Calculated properties

When BrF2I3Rb2 [Pmm2, orthorhombic] is calculated with PBEsol, the conventional cell volume is 265.4 Å³ and the number of formula units Z is 1.

We ran r2SCAN on CHfNSc [P4/mmm, tetragonal] and found that its conventional cell volume (4 atoms) is 47.92 Å³.

We ran HSE06 on BGa5La6O24Sc4 [I-4c2, tetragonal] and found that its conventional cell volume (Z = 4) is 2066 Å³.

When Al4AsGa2P5 [P3m1, trigonal] is calculated with SevenNet-0 (machine-learned potential), the conventional cell volume is 255.2 Å³ and the number of atoms in the cell is 12.

We ran HSE06 on Cs2S4ScY [P-3m1, trigonal] and found that its conventional cell volume is 219.1 Å³ and its number of formula units Z is 1.

When AgAsCa2 [Fm-3m, cubic] is calculated with BEEF-vdW, the conventional cell volume (16 atoms) is 402.5 Å³.

When AlGeNa [P4/nmm, tetragonal] is calculated with PBE0, the conventional cell volume (Z = 2) is 127.4 Å³.

We ran r2SCAN on Ba2AuP [Fd-3m] and found that its conventional cell volume (64 atoms) is 2353 Å³.